We ran r²SCAN on Ag2InAlSSe3 (space group P1) and found that its onset of strong absorption (10 per μm) is 2.524 eV, its reflectance at 589 nm is 23.76 %, its refractive index at 589 nm is 2.883, its extinction coefficient at 589 nm is 0.219, its refractive index at 193 nm is 2.247 and its extinction coefficient at 193 nm is 1.709.